Simulation summary

With r²SCAN, we obtain for Sc2CuGa3 (Pmm2) a Cu-site V_zz of 5.24 ×10²¹ V/m², a Cu-site field-gradient asymmetry parameter of 0.21, a Cu quadrupolar coupling magnitude of 27.9 MHz and a highest nuclear quadrupole resonance frequency of copper of 14.0 MHz.